Calculated properties

formula  symmetry  theory  E$_{hull}$ [meV atom⁻¹]  cohesive energy E$_{c}$ [eV atom⁻¹]  DOS(E$_{F}$) [per eV per atom]  Sommerfeld parameter γ from the bare DOS at E$_{F}$ [mJ/(mol K²)]  density [g/cm^3]  heat of formation with spin-orbit effects included [eV atom⁻¹]
WRh6Pt2  C2/m  r2SCAN  29  5.94  0.97  20.52  15.45  -0.158